Calculated properties

When Sr2RhCu in #160 is calculated with r2SCAN+rVV10, the electrons per atom (filled shells, Rh 4d) is 8.9, the band centre from the Fermi level (filled shells, Rh 4d) is -1.81 eV, the electrons per atom (filled shells, Cu 3d) is 9.8 and the band centre from the Fermi level (filled shells, Cu 3d) is -2.95 eV. When NaPaTiO5 in #15 is calculated with r²SCAN, the electrons per atom (filled shells, O 2p) is 4.7 and the band centre from the valence band top (filled shells, O 2p) is -1.72 eV. We ran r²SCAN on LaAu2In in P63/mmc and found that its electrons per atom (filled shells, In 5s) is 1.3, its band centre from the Fermi level (filled shells, In 5s) is -5.71 eV, its electrons per atom (filled shells, In 5p) is 2.2 and its band centre from the Fermi level (filled shells, In 5p) is -2.64 eV. When Y6Au2C in #14 is calculated with r²SCAN, the electrons per atom (filled shells, Y 4d) is 2.0, the band centre from the Fermi level (filled shells, Y 4d) is -1.65 eV, the electrons per atom (filled shells, Au 5d) is 9.5, the band centre from the Fermi level (filled shells, Au 5d) is -4.97 eV, the electrons per atom (filled shells, C 2p) is 3.4 and the band centre from the Fermi level (filled shells, C 2p) is -2.28 eV. When AlSiPo in R-3m is calculated with r2SCAN+rVV10, the electrons per atom (filled shells, Al 3p) is 1.8, the band centre from the valence band top (filled shells, Al 3p) is -4.51 eV, the electrons per atom (filled shells, Si 3p) is 2.8, the band centre from the valence band top (filled shells, Si 3p) is -3.40 eV, the electrons per atom (filled shells, Po 6p) is 4.2 and the band centre from the valence band top (filled shells, Po 6p) is -3.08 eV. We ran r²SCAN on Sc3Cu4Sn4 in #71 and found that its electrons per atom (filled shells, Sc 3d) is 1.9, its band centre from the Fermi level (filled shells, Sc 3d) is -1.87 eV, its electrons per atom (filled shells, Cu 3d) is 9.7, its band centre from the Fermi level (filled shells, Cu 3d) is -3.45 eV, its electrons per atom (filled shells, Sn 5s) is 1.4 and its band centre from the Fermi level (filled shells, Sn 5s) is -8.08 eV. When CsW2O2F9 in #13 is calculated with r²SCAN, the electrons per atom (filled shells, F 2p) is 5.5 and the band centre from the valence band top (filled shells, F 2p) is -2.09 eV. We ran r²SCAN on Hf3Cu2Al3 in #63 and found that its electrons per atom (filled shells, Hf 5d) is 3.1, its band centre from the Fermi level (filled shells, Hf 5d) is -1.83 eV, its electrons per atom (filled shells, Cu 3d) is 9.6, its band centre from the Fermi level (filled shells, Cu 3d) is -3.71 eV, its electrons per atom (filled shells, Al 3p) is 2.5 and its band centre from the Fermi level (filled shells, Al 3p) is -2.70 eV. We ran r2SCAN+rVV10 on Sr2ZnSbP in #11 and found that its electrons per atom (filled shells, P 3p) is 4.9 and its band centre from the valence band top (filled shells, P 3p) is -1.81 eV. We ran r²SCAN on IrPt3Zn4 in P4/mmm and found that its electrons per atom (filled shells, Ir 5d) is 8.4, its band centre from the Fermi level (filled shells, Ir 5d) is -2.33 eV, its electrons per atom (filled shells, Pt 5d) is 9.3, its band centre from the Fermi level (filled shells, Pt 5d) is -3.29 eV, its electrons per atom (filled shells, Zn 3d) is 10 and its band centre from the Fermi level (filled shells, Zn 3d) is -7.24 eV. We ran r²SCAN on Sm2ReC2 in #62 and found that its electrons per atom (filled shells, Sm 5d) is 2.1, its band centre from the Fermi level (filled shells, Sm 5d) is -2.60 eV, its electrons per atom (filled shells, Re 5d) is 5.7, its band centre from the Fermi level (filled shells, Re 5d) is -3.24 eV, its electrons per atom (filled shells, C 2p) is 3.2 and its band centre from the Fermi level (filled shells, C 2p) is -3.32 eV. We ran r²SCAN on TaV2Mo6 in #2 and found that its electrons per atom (filled shells, Ta 5d) is 4.0, its band centre from the Fermi level (filled shells, Ta 5d) is -2.23 eV, its electrons per atom (filled shells, V 3d) is 3.9, its band centre from the Fermi level (filled shells, V 3d) is -1.51 eV, its electrons per atom (filled shells, Mo 4d) is 5.2 and its band centre from the Fermi level (filled shells, Mo 4d) is -2.58 eV. We ran r²SCAN on BaIr2Si2 in I4/mmm and found that its electrons per atom (filled shells, Ba 5p) is 6.0, its band centre from the Fermi level (filled shells, Ba 5p) is -13.69 eV, its electrons per atom (filled shells, Ir 5d) is 8.2, its band centre from the Fermi level (filled shells, Ir 5d) is -3.63 eV, its electrons per atom (filled shells, Si 3p) is 3.0 and its band centre from the Fermi level (filled shells, Si 3p) is -3.87 eV. We ran r2SCAN+U on CrPaOsO6 in P-31c and found that its electrons per atom (filled shells, Cr 3d) is 4.1, its band centre from the valence band top (filled shells, Cr 3d) is -3.64 eV, its electrons per atom (filled shells, Pa 6d) is 1.5, its band centre from the valence band top (filled shells, Pa 6d) is -5.76 eV, its electrons per atom (filled shells, Pa 5f) is 1.6 and its band centre from the valence band top (filled shells, Pa 5f) is -3.75 eV. We ran r2SCAN+rVV10 on C12H13NO5 in P21 and found that its electrons per atom (filled shells, C 2p) is 2.6, its band centre from the valence band top (filled shells, C 2p) is -5.25 eV, its electrons per atom (filled shells, H 1s) is 0.7, its band centre from the valence band top (filled shells, H 1s) is -5.52 eV, its electrons per atom (filled shells, O 2p) is 4.5 and its band centre from the valence band top (filled shells, O 2p) is -3.58 eV. When YScC in #156 is calculated with r2SCAN+rVV10, the electrons per atom (filled shells, Y 4d) is 2.0, the electrons per atom (filled shells, Sc 3d) is 1.6 and the electrons per atom (filled shells, C 2p) is 3.4. When Ag2SO3 in P21/c is calculated with r²SCAN, the electrons per atom (filled shells, Ag 4d) is 9.9, the band centre from the valence band top (filled shells, Ag 4d) is -2.44 eV, the electrons per atom (filled shells, S 3p) is 2.1, the band centre from the valence band top (filled shells, S 3p) is -6.74 eV, the electrons per atom (filled shells, O 2p) is 4.9 and the band centre from the valence band top (filled shells, O 2p) is -4.42 eV. When Ag2Au4In3 in #12 is calculated with r²SCAN, the electrons per atom (filled shells, Ag 4d) is 9.8, the band centre from the Fermi level (filled shells, Ag 4d) is -4.81 eV, the electrons per atom (filled shells, Au 5d) is 9.7, the band centre from the Fermi level (filled shells, Au 5d) is -4.88 eV, the electrons per atom (filled shells, In 5s) is 1.4 and the band centre from the Fermi level (filled shells, In 5s) is -5.80 eV. When C16H20CuN14 in #2 is calculated with r2SCAN+rVV10, the electrons per atom (filled shells, H 1s) is 0.7 and the band centre from the valence band top (filled shells, H 1s) is -6.50 eV. We ran r2SCAN+rVV10 on Pb5CdBr12 in #12 and found that its electrons per atom (filled shells, Pb 6s) is 2.0, its band centre from the valence band top (filled shells, Pb 6s) is -6.34 eV, its electrons per atom (filled shells, Pb 6p) is 1.4, its electrons per atom (filled shells, Cd 4d) is 10, its band centre from the valence band top (filled shells, Cd 4d) is -7.34 eV and its electrons per atom (filled shells, Br 4p) is 5.4. When La2Pd3Zn4Al in #115 is calculated with r²SCAN, the electrons per atom (filled shells, La 5d) is 2.3, the band centre from the Fermi level (filled shells, La 5d) is -2.33 eV, the electrons per atom (filled shells, La 4f) is 0.2, the band centre from the Fermi level (filled shells, La 4f) is -1.77 eV, the electrons per atom (filled shells, Pd 4d) is 9.4 and the band centre from the Fermi level (filled shells, Pd 4d) is -3.29 eV. We ran r²SCAN on Ni2AuZn4 in I4/mmm and found that its electrons per atom (filled shells, Ni 3d) is 9.1, its band centre from the Fermi level (filled shells, Ni 3d) is -1.70 eV, its electrons per atom (filled shells, Au 5d) is 9.8, its band centre from the Fermi level (filled shells, Au 5d) is -5.84 eV, its electrons per atom (filled shells, Zn 3d) is 10 and its band centre from the Fermi level (filled shells, Zn 3d) is -7.56 eV. When Y2Pt3Ga5 in #36 is calculated with r²SCAN, the electrons per atom (filled shells, Ga 4p) is 2.1 and the band centre from the Fermi level (filled shells, Ga 4p) is -3.44 eV. When TaNbNiPd in P4mm is calculated with r²SCAN, the electrons per atom (filled shells, Pd 4d) is 9.1 and the band centre from the Fermi level (filled shells, Pd 4d) is -3.99 eV.